| compound | space group | method | result |
|---|---|---|---|
| AgAuO2 | P21/c | r²SCAN | average Ag Bader charge 0.65 e; average Au Bader charge 1.16 e; average O Bader charge -0.90 e |
| I-42d MgGeAs2(001) on P-4m2 AlInAs2(001) [zincblende (100)] | - | r²SCAN+rVV10 | minimum atom–atom separation across the interface 2.45 angstrom |